Computed values

- Al4Sb3P (space group P-43m): PBEsol cell volume (8 atoms) 213.8 Å³
- cubic C$_3$Sc$_4$ (space group I-43d): SevenNet-l3i5 (machine-learned potential) cell volume (28 atoms) 377.5 Å³
- tetragonal Al$_2$NpPd$_5$ (space group I4/mmm): r²SCAN cell volume 258.4 Å³, number of formula units Z 2
- monoclinic N$_6$Sc$_8$Zr (space group C2/m): r²SCAN cell volume 423.0 Å³, number of formula units Z 2
- orthorhombic ordered ZnTe$_{0.75}$Se$_{0.25}$ (space group Amm2): BEEF-vdW cell volume (16 atoms) 482.8 Å³
- tetragonal CdK$_2$Se$_4$Si (space group I-42m): PBEsol cell volume (16 atoms) 504.9 Å³, volume per atom 31.55 Å³
- Zr2NiGeSi (space group C2/m): PBEsol cell volume 321.6 Å³, number of atoms in the cell 20
- MgZn3S2Te2 (space group C2): r²SCAN cell volume 394.5 Å³, number of atoms in the cell 16, volume per atom 24.66 Å³
- trigonal Cu$_2$Ga$_2$LaY (space group P-3m1): r2SCAN+D3(BJ)+SOC cell volume 121.7 Å³, number of atoms in the cell 6
- SrIn3 (space group Pm-3m): PBEsol cell volume (Z = 1) 108.3 Å³, volume per atom 27.07 Å³
- tetragonal BST50 (BaSrTi$_2$O$_6$) (space group P4mm): SevenNet-l3i5 (machine-learned potential) cell volume (10 atoms) 129.0 Å³
- cubic barium digermanide (BaGe$_2$) (space group P4$_3$32): r²SCAN cell volume 335.0 Å³, number of atoms in the cell 12, volume per atom 27.92 Å³
- orthorhombic BiGaSe$_4$ (space group Cmmm): r²SCAN cell volume 326.8 Å³, number of formula units Z 2
- monoclinic Al$_3$B$_2$InN$_6$ (space group Cm): PBEsol cell volume 280.4 Å³, number of formula units Z 2
- La4ZnC (space group C2/c): r²SCAN cell volume 714.5 Å³, number of atoms in the cell 24
- rhombohedral N$_{20}$Sc$_4$Zr$_{15}$ (space group R-3m): r²SCAN cell volume (hexagonal axes, Z = 3) 1409 Å³
- monoclinic Au$_4$Ge$_2$HgS$_8$Zn (space group Pm): PBEsol cell volume 344.6 Å³, number of atoms in the cell 16, volume per atom 21.54 Å³
- hexagonal RhSiY (space group P-62m): r²SCAN cell volume (9 atoms) 160.7 Å³
- tetragonal Ba$_2$NbO$_6$Sc (space group P4/mmm): PBE cell volume (10 atoms) 145.1 Å³
- monoclinic CsMoO$_3$ (space group P2$_1$/m): PET-OMat-S (machine-learned potential) cell volume 259.1 Å³, number of formula units Z 2
- BaSr4Y4 (space group I4/mmm): vdW-DF-cx cell volume (18 atoms) 704.5 Å³
- trigonal HgS$_2$Zn (space group P3m1): PBEsol cell volume 88.82 Å³, number of formula units Z 1, volume per atom 22.20 Å³
- TaV13S26 (space group P-3): r²SCAN cell volume (Z = 1) 729.6 Å³
- simple cubic arsenic: optB86b-vdW cell volume 20.28 Å³, number of atoms in the cell 1, volume per atom 20.28 Å³